Y5Ir3 in P4/ncc, (201) surface by r2SCAN meta-GGA → surface energy 1.29 J/m²